- La$_{2}$AuIn in P4/mmm, #123: r2SCAN elastic constant (C11) 78.6 GPa, elastic constant (C12) 44.4 GPa, elastic constant (C13) 52.2 GPa, elastic constant (C33) 82.2 GPa, elastic constant (C44) 24.2 GPa, elastic constant (C66) 28.9 GPa